DFT results

NaYIn2I6 [No. 146] was studied in SevenNet-l3i5 (machine-learned potential), where its volume of the unit cell (hexagonal axes) equals 1368 Å³, its number of formula units Z equals 3 and its volume per atom equals 45.59 Å³.
Within DFT (r2SCAN), BaPd2PtGa4 [No. 166] is found to have a unit-cell volume (hexagonal axes, 24 atoms) of 472.3 Å³ and a volume per atom of 19.68 Å³.
Within r2SCAN+U, CaNiF5 [C2/m] is found to have a volume of the conventional unit cell of 438.2 Å³, a number of atoms in the cell of 28 and a volume per atom of 15.65 Å³.
Within DFT-PBEsol, NbTi3CN3 [No. 156] is found to have a unit cell volume of 80.27 Å³, a number of atoms in the cell of 8 and a volume per atom of 10.03 Å³.
ordered TaSi0.5Ge0.5 [No. 10] was studied in vdW-DF2, where its unit cell volume equals 70.71 Å³ and its number of atoms in the cell equals 4.
BeCO3 [No. 9] was studied in hybrid DFT (HSE06), where its unit cell volume equals 215.8 Å³ and its number of atoms in the cell equals 20.
PdGa [No. 221] was studied in PET-OMat-S (machine-learned potential), where its unit cell volume (Z = 1) equals 30.29 Å³.
Within MACE-MPA-0 (machine-learned potential), InAlAsSb [No. 156] is found to have a cell volume of 117.6 Å³ and a number of formula units Z of 1.
Within PBE+D3(BJ), BiSbSe2 [No. 156] is found to have a cell volume V (Z = 3) of 341.4 Å³.
Within GFN1-xTB (tight binding), Sn2GeSi [No. 25] is found to have a unit cell volume of 110.5 Å³ and a number of formula units Z of 1.
Within PET-OMAD-S (machine-learned potential), MgZnCd4S2Se4 [No. 8] is found to have a volume of the unit cell of 613.7 Å³, a number of formula units Z of 2 and a volume per atom of 25.57 Å³.
Within DFT (LDA), IrGe [No. 194] is found to have a volume of the unit cell of 62.66 Å³, a number of atoms in the cell of 4 and a volume per atom of 15.66 Å³.
Within r2SCAN+rVV10, Rb2HgGe [No. 63] is found to have a volume of the conventional unit cell of 576.5 Å³ and a number of formula units Z of 4.
LaFe2Ga2C [No. 123] was studied in DFT (r2SCAN), where its unit-cell volume equals 91.68 Å³ and its number of atoms in the cell equals 6.
Within PET-OMat-S (machine-learned potential), Pd7Al [No. 225] is found to have a unit-cell volume (32 atoms) of 482.4 Å³ and a volume per atom of 15.07 Å³.
Within DFT (r2SCAN), Sc3Co2NiC3 [Ama2] is found to have a cell volume V of 468.0 Å³ and a number of formula units Z of 4.
Within rVV10, Na2In2GeSe6 [No. 9] is found to have a cell volume of 1296 Å³ and a number of atoms in the cell of 44.
Within DFT-PBE, SnC [No. 156] is found to have a volume of the unit cell (10 atoms) of 164.4 Å³.
Sc2Be6C4O [R-3m] was studied in DFT (r2SCAN), where its conventional cell volume (hexagonal axes, Z = 3) equals 324.5 Å³.
IrRu5 [No. 65] was studied in PET-OMAD-S (machine-learned potential), where its unit-cell volume equals 161.6 Å³, its number of atoms in the cell equals 12 and its volume per atom equals 13.47 Å³.
Na [No. 229] was studied in TPSS, where its unit cell volume equals 75.72 Å³ and its number of atoms in the cell equals 2.
Within r2SCAN-L, cubic ZnTe is found to have a unit-cell volume of 230.1 Å³ and a number of formula units Z of 4.
Within MACE-MPA-0 (machine-learned potential), ZrMoN2 [No. 166] is found to have a volume of the unit cell (hexagonal axes, 12 atoms) of 135.7 Å³.
Within DFT (r2SCAN), YSc2AlN4 [No. 25] is found to have a cell volume of 93.16 Å³ and a number of atoms in the cell of 8.